Computed values

When trigonal TlAl2AsO6 (space group P312, no. 149) is calculated with r²SCAN+rVV10, the calculated Eg is 4.10 eV.